First-principles data

According to r2SCAN, Ti2Pd2Ag2InAl [P-4m2] has a DOS at EF of 0.46 per eV per atom.
According to r2SCAN, Ti2InC [P63/mmc] has an ε″ (interband, 3 eV) of 13 and an ε″ (interband, 5 eV) of 11.
At the r2SCAN level, MoRu7 [P-6m2] shows a mean linear expansion coefficient α at 1000 K of 6.9 ppm/°C and a mean linear expansion coefficient α at 1300 K of 7.0 ppm/°C.
At the r2SCAN+rVV10 shifted to the HSE06 gap level, TlCaCl3 [Cmcm] shows a direct-transition absorption onset at α = 1 × 10⁴ cm⁻¹ of 5.29 eV, a calculated absorption onset relative to the band gap of 0.25 eV, a direct-transition absorption onset at α = 10 × 10⁴ cm⁻¹ of 5.74 eV, a coefficient of direct absorption for 589 nm light of 0.00 per μm and an ideal solar cell efficiency η (thickness L = 0.5 μm, direct absorption) of 0.0 %.
According to r2SCAN, GaGe3N5 [Pm] has a calculated lowest direct bandgap of 0.99 eV.
According to r2SCAN, AgRhF5 [C2/c] has a zz component of the Ag electric-field-gradient tensor in its principal axis system of 1.32 ×10²¹ V/m², a quadrupole asymmetry parameter for silver of 0.70, a zz component of the Rh electric-field-gradient tensor in its principal axis system of -8.92 ×10²¹ V/m² and a quadrupole asymmetry parameter for rhodium of 0.59.
At the r2SCAN+rVV10 level, Ba (110) deposited on anti-CdI2-structured Ta2C (01−12) shows a W_sep of 1.64 J m-2, an effective work of adhesion min(W_sep, 2γ_metal) of 0.80 J m-2, a wetting angle θ of 0 degrees and an interfacial spacing d of 2.38 Å.
According to r2SCAN, Nb15Co [Cmmm] (+1.6% uniaxial strain along [010]) has a longest Nb–neighbour distance in the first coordination sphere of 3.345 Å and a mean transverse normal strain of -0.613 %.
At the r2SCAN level, La3Pt8Au [R3m] shows a modulus of rigidity of 57.1 GPa, a modulus of elasticity in tension of 152 GPa, a Poisson coefficient of 0.33, a ρ of 15.5 g cm⁻³, a bulk modulus of elasticity of 153 GPa and a universal elastic anisotropy (AU) of 0.25.
At the PBEsol level, AlInO3 [P63/mmc] shows a softest optical mode frequency at q = 0 (negative if unstable) of -174.9 cm-1.
At the r2SCAN level, Hf3NiP2 [Pnma] shows a plasma frequency of 2.81 eV, a vF,rms of 3.37 ×10⁵ m/s, a ρλ of 22.6 ×10⁻¹⁶ Ω m², a minimum unscreened plasma frequency of 2.06 eV, a maximum Drude plasma frequency of 3.64 eV and a ρλ product along the best axis of 13.8 ×10⁻¹⁶ Ω m².
At the r2SCAN+U level, Mg7NiO8 [P4/mmm] (absolute temperature 600 K) shows a median mean free path Λ of thermal energy carriers of 71 nm, a median phonon group velocity (heat-carrying modes) of 5.7 km s⁻¹ and a median relaxation time of heat-carrying phonons of 13 ps.
According to r2SCAN+rVV10, amorphous Ti85Zr15 oxide (remark: a learned potential made the glass; this method failed its lab check; its conductivities tend to be low) has an Allen–Feldman thermal conductivity κAF at T = 600 K of 1.42 W m⁻¹ K⁻¹.
At the r2SCAN with HSE06's shift level, amorphous indium-germanium-antimony-sulfur (20 at.% In, 5 at.% Ge, 45 at.% Sb and 30 at.% S) (remark: a learned potential made the glass) shows a refractive index at 1550 nm of 4.806.
According to r2SCAN, KSrVO4 [Pnma] (remark: elastically unstable) has a second-order elastic constant C11 of 123 GPa, a second-order elastic constant C12 of 31.8 GPa, a second-order elastic constant C13 of 37.7 GPa, a second-order elastic constant C22 of 94.0 GPa, a second-order elastic constant C23 of 35.1 GPa and a second-order elastic constant C33 of 121 GPa.
According to r2SCAN+rVV10, TeO3 (0001)/As2Te3 (100) has a W_sep of 1.45 J m-2, a minimum interfacial distance of 1.77 Å and a dipole-induced potential shift at the interface of -0.292 eV.